First-principles data

1. iron(II,III) oxide in I2₁2₁2₁: r2SCAN+U unit cell volume (Z = 8) 605.4 Å³
2. NaCdIrH6 in F-43m: SCAN unit cell volume (36 atoms) 329.4 Å³
3. PbSiCSn in Pmm2: vdW-DF-cx unit cell volume (Z = 1) 90.44 Å³
4. HfZrO4 in P-421m: PBE+U cell volume 155.6 Å³, number of atoms in the cell 12
5. platinum dioxide in Fd-3m: r2SCAN conventional cell volume (48 atoms) 668.6 Å³
6. intermetallic GdGa₂ in P6/mmm: r2SCAN volume of the unit cell 63.87 Å³, number of atoms in the cell 3
7. Nb₂Mo₂CN₃ in Pm: SevenNet-l3i5 (machine-learned potential) cell volume (8 atoms) 87.11 Å³
8. NbVS₄ (niobium vanadium sulfide) in Pm: r2SCAN+rVV10 cell volume 112.6 Å³, number of formula units Z 1, volume per atom 18.76 Å³